Calculated properties

MACE-MPA-0+D3(BJ) (machine-learned potential) run on ZrTiO4 (C2/m) finished: conventional cell volume = 327.4 Å³, number of atoms in the cell = 24
DFT-r2SCAN run on MnPd4Ag3 (I4/mmm, #139) finished: conventional cell volume = 252.2 Å³, number of formula units Z = 2
PET-OMAD-S (machine-learned potential) run on beta-caesium chloride finished: conventional cell volume = 326.9 Å³, number of atoms in the cell = 8, volume per atom = 40.87 Å³
DFT-r2SCAN run on Mg2Ge3ZnS6 (P2/m, #10) finished: conventional cell volume (Z = 1) = 219.8 Å³, volume per atom = 18.32 Å³
DFT (LDA) run on Si2GeSn (Fmm2, #42) finished: conventional cell volume (16 atoms) = 390.1 Å³
DFT-r2SCAN run on Ba4Nb4O11 (P4/mmm, #123) finished: conventional cell volume (Z = 1) = 276.6 Å³
DFT-HSE06 run on RbScO2 (P-3m1, #164) finished: conventional cell volume = 59.04 Å³, number of formula units Z = 1
DFT-PBEsol run on cesium strontium trifluoride (R-3c, #167) finished: conventional cell volume (hexagonal axes) = 630.3 Å³, number of atoms in the cell = 30
DFT-r2SCAN run on Ba3InO (Pm-3m, #221) finished: conventional cell volume = 166.9 Å³, number of formula units Z = 1, volume per atom = 33.39 Å³
SevenNet-l3i5 (machine-learned potential) run on chromium disulfide (Pa-3, #205) finished: conventional cell volume = 188.9 Å³, number of atoms in the cell = 12
PET-OMAD-S (machine-learned potential) run on MoN (P63/mmc) finished: conventional cell volume (Z = 4) = 78.50 Å³
DFT-PBEsol run on RbBe2BO3F2 (R32, #155) finished: conventional cell volume (hexagonal axes) = 339.4 Å³, number of formula units Z = 3
DFT-PBE run on L12 PtNi3 (Pm-3m) finished: conventional cell volume (Z = 1) = 48.88 Å³
DFT-PBE run on MgZnGe2O6 (Cm) finished: conventional cell volume = 231.5 Å³, number of formula units Z = 2
DFT-PBEsol run on Th2Zn17 (R-3m) finished: conventional cell volume (hexagonal axes, Z = 3) = 891.2 Å³
DFT-r2SCAN run on BaNdGaO4 (P212121, #19) finished: conventional cell volume = 414.4 Å³, number of formula units Z = 4
DFT-HSE06 run on Na2ZnBr4 (Cmmm, #65) finished: conventional cell volume = 401.2 Å³, number of formula units Z = 2, volume per atom = 28.66 Å³
DFT-PBEsol run on Ag2Sc4BiAsSe4 (C222) finished: conventional cell volume = 673.3 Å³, number of atoms in the cell = 24
DFT-r2SCAN run on ScRh3 (P63/mmc, #194) finished: conventional cell volume (Z = 2) = 119.0 Å³
DFT-r2SCAN run on LiCdF3 (Pm-3m, #221) finished: conventional cell volume = 49.24 Å³, number of atoms in the cell = 5, volume per atom = 9.848 Å³
DFT-r2SCAN run on YbPtO3 (Cmcm) finished: conventional cell volume = 232.0 Å³, number of formula units Z = 4
SG4 run on Lu2NiGa (P4/mmm, #123) finished: conventional cell volume (4 atoms) = 75.98 Å³
PET-OMAD-S (machine-learned potential) run on Mg2ZnPb2 (P2/c, #13) (remark: doubtful: it relaxed to a cell whose proportions differ from the given one's by over 8%) finished: conventional cell volume (10 atoms) = 249.5 Å³, volume per atom = 24.95 Å³
DFT-r2SCAN run on Mg3PtAl3Si2 (P-62m, #189) finished: conventional cell volume = 154.3 Å³, number of atoms in the cell = 9, volume per atom = 17.15 Å³